We ran r²SCAN on Sr8AuGa2 in Cm and found that its Fermi-level density of states is 0.62 per eV per atom.